## Ti2P (space group I4/mmm)
r2SCAN meta-GGA results
mean Bader effective charge QB of Ti: 1.01 e
mean Bader effective charge QB of P: -2.02 e

## La8Al (space group I4/mmm)
r2SCAN meta-GGA results
mean Bader effective charge QB of La: 0.18 e
mean Bader effective charge QB of Al: -1.44 e

## Li4GeIrO6 (space group C2)
r2SCAN meta-GGA results
mean Bader effective charge QB of Li: 0.90 e
mean Bader effective charge QB of Ge: 2.46 e
mean Bader effective charge QB of Ir: 1.68 e
mean Bader effective charge QB of O: -1.29 e

## Ba5Cu2In (space group I4/mcm)
r2SCAN meta-GGA results
mean Bader effective charge QB of Ba: 0.93 e
mean Bader effective charge QB of Cu: -1.25 e
mean Bader effective charge QB of In: -2.15 e

## Sr(H2PO2)2 (space group C2/c)
r2SCAN+rVV10 results
mean Bader effective charge QB of Sr: 1.70 e
mean Bader effective charge QB of H: -0.59 e
mean Bader effective charge QB of P: 3.44 e
mean Bader effective charge QB of O: -1.56 e

## ScPdAu (space group I4mm)
r2SCAN meta-GGA results
mean Bader effective charge QB of Sc: 1.67 e
mean Bader effective charge QB of Pd: -0.75 e
mean Bader effective charge QB of Au: -0.92 e

## PaFe3B (space group Pm-3m)
r2SCAN meta-GGA results
mean Bader effective charge QB of Pa: 1.27 e
mean Bader effective charge QB of Fe: -0.14 e
mean Bader effective charge QB of B: -0.85 e

## FrAsP2O8 (space group P-3)
r2SCAN meta-GGA results
mean Bader effective charge QB of Fr: 0.94 e
mean Bader effective charge QB of As: 3.06 e
mean Bader effective charge QB of P: 3.88 e
mean Bader effective charge QB of O: -1.47 e

## TaNiP8 (space group P-31c)
r2SCAN meta-GGA results
mean Bader effective charge QB of Ta: 1.55 e
mean Bader effective charge QB of Ni: 0.24 e
mean Bader effective charge QB of P: -0.22 e

## CsZnAmTe3 (space group Cmcm)
r2SCAN+rVV10 results
mean Bader effective charge QB of Cs: 0.78 e
mean Bader effective charge QB of Zn: 0.53 e
mean Bader effective charge QB of Am: 1.48 e
mean Bader effective charge QB of Te: -0.93 e

## SrCo2Ga2B (space group P4/mmm)
r2SCAN meta-GGA results
mean Bader effective charge QB of Sr: 1.31 e
mean Bader effective charge QB of Co: -0.24 e
mean Bader effective charge QB of Ga: -0.18 e
mean Bader effective charge QB of B: -0.47 e

## Zr2IrCu (space group P21/m)
r2SCAN meta-GGA results
mean Bader effective charge QB of Zr: 1.59 e
mean Bader effective charge QB of Ir: -2.21 e
mean Bader effective charge QB of Cu: -0.96 e

## orthorhombic AgSCN (space group Pnnm)
r2SCAN meta-GGA results
mean Bader effective charge QB of Ag: 0.58 e
mean Bader effective charge QB of C: 0.60 e
mean Bader effective charge QB of N: -1.36 e
mean Bader effective charge QB of S: 0.18 e

## Rh4Ir4Pt (space group I4/mmm)
r2SCAN meta-GGA results
mean Bader effective charge QB of Rh: 0.10 e
mean Bader effective charge QB of Ir: -0.04 e
mean Bader effective charge QB of Pt: -0.23 e

## Sr2Pd4AgGa3 (space group P-4m2)
r2SCAN meta-GGA results
mean Bader effective charge QB of Sr: 1.43 e
mean Bader effective charge QB of Pd: -0.81 e
mean Bader effective charge QB of Ag: -0.23 e
mean Bader effective charge QB of Ga: 0.20 e

## ZnRuSbO6 (space group P42nm)
r2SCAN meta-GGA results
mean Bader effective charge QB of Zn: 1.45 e
mean Bader effective charge QB of Ru: 2.20 e
mean Bader effective charge QB of Sb: 3.08 e
mean Bader effective charge QB of O: -1.12 e

## MoZn6 (space group Fm-3m)
r2SCAN meta-GGA results
mean Bader effective charge QB of Mo: 0.10 e
mean Bader effective charge QB of Zn: -0.02 e

## HgCrO4 (space group P21/c)
r2SCAN meta-GGA results
mean Bader effective charge QB of Hg: 1.27 e
mean Bader effective charge QB of Cr: 2.20 e
mean Bader effective charge QB of O: -0.87 e

## LaNbPO (space group P4/nmm)
r2SCAN meta-GGA results
mean Bader effective charge QB of La: 2.00 e
mean Bader effective charge QB of Nb: 0.88 e
mean Bader effective charge QB of P: -1.54 e
mean Bader effective charge QB of O: -1.34 e

## Fe2Zn (space group Cmcm)
r2SCAN meta-GGA results
mean Bader effective charge QB of Fe: 0.02 e
mean Bader effective charge QB of Zn: -0.04 e

## C14H15FO3S (space group P-1)
r2SCAN+rVV10 results
mean Bader effective charge QB of C: 0.21 e
mean Bader effective charge QB of H: 0.09 e
mean Bader effective charge QB of O: -1.21 e
mean Bader effective charge QB of S: 0.06 e
mean Bader effective charge QB of F: -0.70 e

## Sr3AsCl3 (space group Pm-3m)
r2SCAN+rVV10 results
mean Bader effective charge QB of Sr: 1.53 e
mean Bader effective charge QB of As: -2.01 e
mean Bader effective charge QB of Cl: -0.86 e

## Ca2NbVO6 (space group P-1)
r2SCAN+U results
mean Bader effective charge QB of Ca: 1.61 e
mean Bader effective charge QB of Nb: 2.82 e
mean Bader effective charge QB of V: 1.99 e
mean Bader effective charge QB of O: -1.34 e

## CaLaGaO4 (space group Pnma)
r2SCAN meta-GGA results
mean Bader effective charge QB of Ca: 1.58 e
mean Bader effective charge QB of La: 2.19 e
mean Bader effective charge QB of Ga: 1.85 e
mean Bader effective charge QB of O: -1.40 e

## Sr2B5O9(OH) (space group P21/c)
r2SCAN meta-GGA results
mean Bader effective charge QB of Sr: 1.69 e
mean Bader effective charge QB of H: 0.56 e
mean Bader effective charge QB of B: 2.43 e
mean Bader effective charge QB of O: -1.61 e

## YCu4ZnGa2 (space group R-3m)
r2SCAN meta-GGA results
mean Bader effective charge QB of Y: 1.69 e
mean Bader effective charge QB of Cu: -0.42 e
mean Bader effective charge QB of Zn: 0.17 e
mean Bader effective charge QB of Ga: -0.09 e

## LaFe2Al (space group Pmma)
r2SCAN meta-GGA results
mean Bader effective charge QB of La: 1.23 e
mean Bader effective charge QB of Fe: -0.58 e
mean Bader effective charge QB of Al: -0.07 e

## Cs6PbSe4 (space group P63mc)
r2SCAN+rVV10 results
mean Bader effective charge QB of Cs: 0.75 e
mean Bader effective charge QB of Pb: 0.73 e
mean Bader effective charge QB of Se: -1.30 e

## Ba4SrIr3O12 (space group C2/m)
r2SCAN meta-GGA results
mean Bader effective charge QB of Ba: 1.63 e
mean Bader effective charge QB of Sr: 1.58 e
mean Bader effective charge QB of Ir: 1.83 e
mean Bader effective charge QB of O: -1.13 e

## Ca2Cu3Si2 (space group C2/m)
r2SCAN meta-GGA results
mean Bader effective charge QB of Ca: 1.33 e
mean Bader effective charge QB of Cu: -0.47 e
mean Bader effective charge QB of Si: -0.61 e

## MoNi2Rh6 (space group C2/m)
r2SCAN meta-GGA results
mean Bader effective charge QB of Mo: 1.01 e
mean Bader effective charge QB of Ni: 0.08 e
mean Bader effective charge QB of Rh: -0.19 e

## Cs2AgScCl6 (space group Fm-3m)
r2SCAN+rVV10 results
mean Bader effective charge QB of Cs: 0.88 e
mean Bader effective charge QB of Ag: 0.66 e
mean Bader effective charge QB of Sc: 2.00 e
mean Bader effective charge QB of Cl: -0.74 e